Calculated properties

## monoclinic BaSn2Bi (Cm)
r²SCAN results
bulk modulus: 29 GPa

## Ca2LaAg2Ge2 (R-3m)
GGA-PBEsol results
bulk modulus: 48 GPa

## tetragonal Zr3TaFe4 (P4/mmm)
r²SCAN results
bulk modulus: 152 GPa

## monoclinic LiCuO2 (C2/m)
r²SCAN+U results
bulk modulus: 92 GPa

## tetragonal BaRh4P2 (P4_2/mnm)
r²SCAN results
bulk modulus: 155 GPa

## Co8Sn (R-3)
r²SCAN results
bulk modulus: 177 GPa

## hexagonal Zr2NiAs2 (P6_3/mmc)
r²SCAN results
bulk modulus: 147 GPa

## hexagonal Ti7In2B12 (P-6m2)
GGA-PBEsol results
bulk modulus: 204 GPa

## orthorhombic TiMoSi2 (Immm)
GGA-PBEsol results
bulk modulus: 177 GPa

## triclinic Lu14ZrTe18 (P1)
r²SCAN+rVV10 results
bulk modulus: 57 GPa

## monoclinic Cu3Au4Al2 (C2/m)
r²SCAN results
bulk modulus: 153 GPa

## MnCoGe (I4mm)
SevenNet-l3i5 (machine-learned potential) results
remark: doubtful: it relaxed to a cell whose proportions differ from the given one's by over 8%
bulk modulus: 123 GPa